[r²SCAN] Y6Sb3Te2Se (C2/m): average nearest-neighbor distance around Te (CN = 6) = 3.112 Å, average nearest-neighbor distance around Se (CN = 6) = 2.966 Å